ordered CaIr₂Ge₀.₅Si₁.₅ [P4̄m2] was studied in r2SCAN, where its Si 3p electron count per atom (filled states) equals 2.9 and its normalized first moment of the occupied Si 3p projected density of states about E_F equals -4.33 eV.
Within r2SCAN, Ni₅ZnTe [P4/mmm] is found to have a Te 5p electron count per atom (filled states) of 4.3 and a normalized first moment of the occupied Te 5p projected density of states about E_F of -5.25 eV.